First-principles data

We ran PBEsol+DMFT on W2VSe4Te2 (space group P3m1) (-3% biaxial strain in the (0001) plane, other dimensions held) and found that its electronic specific heat coefficient is 40.104 mJ/(mol K²).
We ran PBEsol+DMFT on Nb4Mo (space group I4/m) and found that its electronic specific heat coefficient is 15.580 mJ/(mol K²).
We ran PBEsol+DMFT on CoSc2O (space group R-3m) (uniaxial [0001] strain of -1%) and found that its electronic specific heat coefficient is 8.300 mJ/(mol K²).
We ran PBEsol+DMFT on L21 TiFe2Al and found that its electronic specific heat coefficient is 19.816 mJ/(mol K²).
When NbBSe (space group R-3m) (-0.75% uniaxial strain along [1-100]) is calculated with PBEsol+DMFT, the electronic specific heat coefficient is 1.779 mJ/(mol K²).
When Ni3In2Se2 (space group R-3m) (-0.75% biaxial strain parallel to (11-20)) is calculated with PBEsol+DMFT, the electronic specific heat coefficient is 10.381 mJ/(mol K²).
We ran PBEsol+DMFT on Ta6PdPt (space group Pm-3) (uniaxial [111] strain of -0.8%) and found that its electronic specific heat coefficient is 16.520 mJ/(mol K²).
We ran PBEsol+DMFT on Co3Ge (space group Fm-3m) and found that its electronic specific heat coefficient is 23.936 mJ/(mol K²).
When BaRh2GaAs (space group I4mm) (+1% biaxial strain in (100), no Poisson relaxation) is calculated with PBEsol+DMFT, the electronic specific heat coefficient is 3.585 mJ/(mol K²).
When Fe3CoB2 (space group Fmm2) is calculated with PBEsol+DMFT, the electronic specific heat coefficient is 86.04 mJ/(mol K²).
When Mn4PAs3 (space group Pm) (+3.6% uniaxial strain along [001]) is calculated with PBEsol+DMFT, the electronic specific heat coefficient is 73.408 mJ/(mol K²).
When MgNi4Ga3 (space group R-3m) (at 2 GPa) is calculated with PBEsol+DMFT, the electronic specific heat coefficient is 8.304 mJ/(mol K²).
We ran PBEsol+DMFT on TaMn (space group Pm-3m) and found that its electronic specific heat coefficient is 1.352 mJ/(mol K²).
We ran PBEsol+DMFT on W2IrRh (space group Pmm2) and found that its electronic specific heat coefficient is 6.364 mJ/(mol K²).
We ran PBEsol+DMFT on NbCo4Ga3 (space group I4/mmm) and found that its electronic specific heat coefficient is 45.584 mJ/(mol K²).
When ZrTi5Ga2N2 (space group Amm2) is calculated with PBEsol+DMFT, the electronic specific heat coefficient is 17.20 mJ/(mol K²).
When Ni7Ge (space group P-6m2) is calculated with PBEsol+DMFT, the electronic specific heat coefficient is 91.76 mJ/(mol K²).
When Ti4InN2S (space group P-6m2) (-2.4% biaxial strain parallel to (11-20)) is calculated with PBEsol+DMFT, the electronic specific heat coefficient is 12.016 mJ/(mol K²).
We ran PBEsol+DMFT on CoNi2Al3 (space group P-3m1) and found that its electronic specific heat coefficient is 12.924 mJ/(mol K²).
We ran PBEsol+DMFT on MgVFe4 (space group F-43m) and found that its electronic specific heat coefficient is 79.02 mJ/(mol K²).
When Zr2VC3 (space group P-3m1) is calculated with PBEsol+DMFT, the electronic specific heat coefficient is 7.746 mJ/(mol K²).
When oP10-CrB4 is calculated with PBEsol+DMFT, the electronic specific heat coefficient is 1.225 mJ/(mol K²).
We ran PBEsol+DMFT on ZrRhPdAu (space group Pmmm) and found that its electronic specific heat coefficient is 1.728 mJ/(mol K²).
When Sc3Ru2Ga (space group P4/mmm) is calculated with PBEsol+DMFT, the electronic specific heat coefficient is 8.196 mJ/(mol K²).